Calculated properties

Compound & Method & Remark & Conduction band offset (barrier for electrons) [eV] \\
\hline
amorphous Sc0.8Sm0.2O0.91N0.39 on 4H-SiC & r²SCAN with hybrid band edges & a learned potential made the glass; this method failed a lab check: barrier for electrons; 4f levels left out & 0.104 \\